According to r2SCAN, C₂PtS₂Sr₅ (space group Cm, monoclinic) has a magnetic moment of 0.00 μB/formula unit.
At the PBE level, Tl3CdCl5 (space group I4/mcm) shows a net magnetic moment per formula unit of 0.00 μB.
According to r2SCAN, GeO₈WY₂ (space group I4̄m2, tetragonal) has a total spin moment of 0.00 μB/formula unit.
According to r2SCAN, PdRhSr₄ (space group C2/c, monoclinic) has a net moment of 0.00 μB/formula unit.
At the r2SCAN+U level, inverse spinel Fe₂MgO₄ (space group Imma, orthorhombic) shows a magnetic moment per formula unit of 0.00 μB.
According to r2SCAN, GeO₃Sr₂ (space group P3, trigonal) has a magnetic moment per formula unit of 0.00 μB.
At the r2SCAN level, Ag₄Ga₄Sr₃ (space group Immm, orthorhombic) shows a magnetic moment of 0.00 μB per formula unit.
At the r2SCAN level, GaGeSi2N5 (space group P21/c) shows a magnetic moment of 0.00 μB/formula unit.
According to r2SCAN, Sc12C5S (space group C2/m) has a magnetic moment of 0.62 μB per formula unit.
According to r2SCAN, BaO₁₀Sc₂Si₃ (space group P2₁/m, monoclinic) has a total spin moment of 0.00 μB/formula unit.
According to PBE, Ru₃S₃Sb₂Te (space group Pc, monoclinic) has a total spin moment of 0.00 μB per formula unit.
At the r2SCAN+U level, MoO₇Si₂ (space group P4/mnc, tetragonal) shows a total magnetic moment per formula unit of 0.00 μB.